Calculated properties

C5H5NSe3 (space group P-1) was studied in HISS, where its calculated band gap equals 1.6 eV.
KSrRhF6 (space group P312, no. 149) (+1.5% isotropic strain within the (11-20) plane) was studied in GGA-PBEsol, where its calculated band gap equals 2.0 eV.
Y6Pt2C (space group P2_1/c, no. 14) was studied in HSE06, where its calculated band gap equals 0.0 eV.
Within evGW@r2SCAN, NbVO5 (space group P4/nmm, no. 129) ([001] axis strained uniaxially by +1%) is found to have a calculated band gap of 4.1 eV.
Within HSE06, WSi15F64 (space group P-43m, no. 215) is found to have a calculated band gap of 3.8 eV.
Within HSE06, BeZn2Te3 (space group Cmc2_1, no. 36) is found to have a calculated band gap of 2.7 eV.
Within HSE06, Na2CaPuSe4 (space group P2/m) is found to have a calculated band gap of 1.4 eV.
Within PBEsol+DMFT, HfTiCu (space group P4/nmm, no. 129) is found to have a calculated band gap of 0.0 eV.